Compound	Symmetry	Theory	Elastic constant C11 [GPa]	Elastic constant C12 [GPa]	Elastic constant C13 [GPa]	Elastic constant C33 [GPa]	Elastic constant C44 [GPa]	Elastic constant C66 [GPa]
Pr2Pd2In	P4/mbm	DFT (r2SCAN)	107	65.5	69.0	109	39.6	36.9